{"formula": "orthorhombic CaSn2Te3", "sg": "Immm", "xc": "hybrid DFT (HSE06)", "cell volume (Z = 2) [Å³]": 390.5, "volume per atom [Å³]": 32.54}